Computed values

1. Ba$_{2}$GaSbN in P2$_{1}$/m, monoclinic, 121Sb Mössbauer resonance: r2SCAN+rVV10 chemical isomer shift of antimony with respect to InSb 0.64 mm/s, antimony nuclear quadrupole coupling e²Qq 8.18 mm/s, V$_{zz}$(Sb) -18.7 ×10²¹ V/m², η$_{Q}$(Sb) 0.63
2. ordered Mg$_{0.375}$Cd$_{0.25}$Zn$_{0.375}$O in Cm, monoclinic: HSE06@PBE calculated min. direct gap 2.057 eV
3. CaMgAu$_{2}$In$_{2}$ in P-3m1, trigonal, in the SrMgAu$_{2}$In$_{2}$ lattice: PET-MAD-S 1.6 (machine-learned potential) (remark: without LO-TO splitting) ω$_{max}$(Γ) 185 1/cm
4. Ba3YFe2O9 in P3m1: r2SCAN+U avg. Bader charge (Ba) 1.60 e, avg. Bader charge (Y) 2.17 e, avg. Bader charge (Fe) 1.95 e, avg. Bader charge (O) -1.21 e
5. Y8Ge5Se in I-4: DFT (r2SCAN) (remark: metallic, and in good metals electrons carry most of the heat) Pugh ratio (K/G) 1.98, longitudinal wave velocity 4.61 km/s, sound velocity v$_{T}$ (shear mode) 2.53 km/s, average elastic wave velocity v$_{m}$ 2.82 km/s, T$_{Debye}$ 290 K, minimum lattice contribution to the thermal conductivity 0.64 W/m·K
6. MgY$_{2}$Al in P4/mmm, tetragonal: TASK near-Fermi-level density of states (DOS, window half-width ≈ 0.4 eV) 0.567 states/eV per atom
7. TiRh in P4/mmm, tetragonal, (001) surface, a half layer of Rh termination above Ti: DFT (r2SCAN) γ$_{surf}$ 2.40 J/m2
8. Ca$_{8}$Au$_{2}$N$_{3}$ in C2/m, monoclinic: DFT (r2SCAN) ε$_{2}$^inter(3 eV) 6.9, ε$_{2}$^inter(5 eV) 3.3
9. anti-Ruddlesden-Popper Sr$_{4}$Sb$_{2}$O, hole carriers: r2SCAN with spin–orbit coupling Seebeck coefficient α for a doping density of 1e+18/cm³ at 600 K 557 μV K⁻¹, Seebeck coefficient α for a doping density of 1e+19/cm³ at 600 K 361 μV K⁻¹, Seebeck coefficient α for a doping density of 1e+20/cm³ at 600 K 178 μV K⁻¹, Seebeck coefficient α for a doping density of 1e+21/cm³ at 600 K 47 μV K⁻¹
10. CrO$_{2}$ in Pbca, orthorhombic: r2SCAN+U formation energy from the elements -2.01 eV atom⁻¹ [measured: CrO2 (P42/mnm): formation enthalpy -596.2 kJ/mol, or -2.0598 eV/atom (298 K)]
11. C16H14N4O2S in P-1: r2SCAN+rVV10 shifted to the HSE06 gap n(0) 1.85, optical permittivity ε$_{opt}$ 3.43, index of refraction n for 589 nm light 1.92, birefringence in the long-wavelength limit 0.463, birefringence Δn at 589 nm 0.550, ν$_{d}$ 17
12. Bi$_{2}$S$_{3}$ in C2/m, monoclinic: r2SCAN shifted to the HSE06 gap with spin–orbit coupling calculated blueshift of the absorption onset from the bandgap 0.53 eV, photon energy at which the direct absorption coefficient reaches 10 μm⁻¹ 1.67 eV, direct optical absorption coefficient α at λ = 589 nm 27 per μm, ideal PCE at 0.5 μm absorber thickness (direct transitions only) 15.5 %
13. PtAu8Zn2 in C2/m: DFT (r2SCAN) reflectivity (450 nm) 50 %, reflectivity (550 nm) 61 %, reflectivity (633 nm) 70 %, reflectivity (650 nm) 71 %
14. Y$_{2}$Zn$_{2}$Al in Cmmm, orthorhombic: DFT (r2SCAN) nearest-neighbour Zn–Zn distance 2.56 angstrom, shortest Zn–Al bond length 2.77 angstrom, shortest Y–Zn bond length 3.02 angstrom
15. TlInS$_{2}$-III in P6$_{3}$/mmc, hexagonal: DFT (r2SCAN) occupation n_6s per Tl atom 1.8, centroid of the occupied Tl 6s PDOS (E$_{VBM}$ = 0) -4.71 eV, occupation n_6p per Tl atom 0.9, occupation n_5s per In atom 0.9, centroid of the occupied In 5s PDOS (E$_{VBM}$ = 0) -6.10 eV, occupation n_5p per In atom 1.5
16. wurtzite AlN in P63mc, C on N's site next to O on N's site: hybrid DFT (HSE06) (remark: shallow levels aren't counted) most positive stable charge state 2 e, minimum stable charge -2 e
17. Sr$_{3}$MgRe$_{2}$N$_{6}$ in P-3m1, trigonal: DFT (r2SCAN) average atomic basin volume of strontium from Bader analysis 18.4 Å^3, average atomic basin volume of magnesium from Bader analysis 4.9 Å^3, average atomic basin volume of rhenium from Bader analysis 22.0 Å^3, average atomic basin volume of nitrogen from Bader analysis 17.3 Å^3
18. Gd$_{3}$(SeO$_{3}$)$_{4}$F in P6$_{3}$mc, hexagonal: DFT (r2SCAN) net spin moment 1.05 μB/atom
19. FeRh2Pd in R-3m: DFT (r2SCAN) magnitude of C$_{Q}$(Pd) 17.3 MHz, highest Pd NQR frequency 5.19 MHz
20. Pb$_{2}$Lu$_{2}$O$_{5}$ in P4/mmm, tetragonal, in the Ba$_{2}$Lu$_{2}$O$_{5}$ lattice: hybrid DFT (HSE06) single-crystal elastic constant C44 22.13 GPa
21. Sc$_{2}$Co$_{2}$Si in Immm, orthorhombic, (100) surface, slab thickness = 5.6 Å: TM near-Fermi-level density of states (DOS, window half-width ≈ 0.2 eV) 0.870 states/eV per atom
22. GdC$_{2}$ in I4/mmm, tetragonal: PBE0 (remark: in its own antiferromagnetic order) net spin moment 0.00 μB/atom
23. Sr2YMn2FeO9 in P3: r2SCAN+U net spin moment 0.00 μB/atom
24. monoclinic Ga$_{2}$O$_{3}$, $\mathrm{C_{O}}$-$\mathrm{Fe_{Ga}}$ complex: hybrid DFT (HSE06) (remark: the host may rearrange around C_O–Fe_Ga(+6); C_O–Fe_Ga(+6) may not be converged; C_O(+5) may not be converged) complex binding energy ($\mathrm{C_{O}}^{•••••}$ + $\mathrm{Fe_{Ga}}^{•}$ → ($\mathrm{C_{O}}$–$\mathrm{Fe_{Ga}}$)$^{••••••}$, energy cost of separating the pair) 2.22 eV